DFT results

monoclinic Ta₄Pt₄Si₃Ge (space group Cm, monoclinic)
functional: MACE-MPA-0 (machine-learned potential)
cell volume V: 383.2 Å³
number of formula units Z: 2
volume per atom: 15.97 Å³

orthorhombic La₄Se₃O₄ (space group Amm2, orthorhombic)
functional: AM05
unit cell volume: 451.7 Å³
number of atoms in the cell: 22
volume per atom: 20.53 Å³

trigonal KY₂FeS₅ (space group P3m1, trigonal)
functional: DFT (r2SCAN)
unit cell volume: 212.8 Å³
number of formula units Z: 1
volume per atom: 23.64 Å³

triclinic P₂NH₃S₂ (space group P1, triclinic)
functional: PBE+D3
unit cell volume: 254.4 Å³
number of formula units Z: 2

orthorhombic CrTa₄Se₄ (space group Pbam, orthorhombic)
functional: r2SCAN+rVV10
volume of the unit cell (36 atoms): 806.4 Å³
volume per atom: 22.40 Å³

rhombohedral CuAu₃InSb (space group R3m, rhombohedral)
functional: PET-MAD-S 1.6 (machine-learned potential)
unit-cell volume (hexagonal axes): 345.5 Å³
number of atoms in the cell: 18

monoclinic Cd₃Cr₂Si₄O₁₄ (space group C2, monoclinic)
functional: PBE+U
volume of the unit cell (Z = 2): 548.3 Å³

HfSi2CGe2 (space group P3m1)
functional: DFT (PBEsol)
cell volume V: 113.6 Å³
number of formula units Z: 1

monoclinic Tl₈S₃I₂ (space group C2/m, monoclinic)
functional: r2SCAN+rVV10
volume of the unit cell (26 atoms): 909.0 Å³

cubic cesium hexafluoroscandate (Cs₃ScF₆) (space group Fm-3m, cubic)
functional: DFT (r2SCAN)
conventional cell volume: 893.2 Å³
number of formula units Z: 4
volume per atom: 22.33 Å³

rhombohedral ordered ZnS₀.₅Te₀.₅ (space group R3m, rhombohedral)
functional: Stillinger-Weber (force field)
unit cell volume (hexagonal axes, 12 atoms): 291.4 Å³

Sc2SeTe2 (space group R-3m)
functional: optB86b-vdW
unit-cell volume (hexagonal axes): 403.2 Å³
number of formula units Z: 3

BeGeSb2 (space group I-42d)
functional: rMS-RPBEl
cell volume: 413.9 Å³
number of formula units Z: 4
volume per atom: 25.87 Å³

rhombohedral Ni₂Se₃ (space group R-3, rhombohedral)
functional: PET-MAD-S 1.6 (machine-learned potential)
unit-cell volume (hexagonal axes): 523.2 Å³
number of atoms in the cell: 30

monoclinic ordered Li₂Zr₀.₅Ti₀.₅O₃ (space group C2/m, monoclinic)
functional: DFT (r2SCAN)
unit cell volume: 222.7 Å³
number of atoms in the cell: 24

Re2MoO9 (space group Cmmm)
functional: DFT (PBE)
conventional cell volume: 361.8 Å³
number of atoms in the cell: 24